Ni$_{3}$Cu$_{2}$Zn$_{2}$ (C2/m) by DFT (r2SCAN) => bulk modulus 169 GPa
Ba$_{2}$Ag$_{5}$Al$_{5}$ (Amm2) by DFT (r2SCAN) => bulk modulus 62 GPa
NiRu$_{2}$Ga$_{3}$ (Cmmm) by DFT (r2SCAN) => bulk modulus 206 GPa
La$_{2}$CuScS$_{5}$ (Pnma) by DFT (r2SCAN) => bulk modulus 83 GPa